ilmenite-type ZnGeO3 (space group R-3, no. 148), germanium self-interstitial
functional: hybrid DFT (HSE06)
remark: further charges may be stable
transition level above valence band (+4/+2): 3.11 eV
transition level below conduction band (+4/+2): 1.31 eV
transition level above valence band (+2/0): 4.33 eV
transition level below conduction band (+2/0): 0.09 eV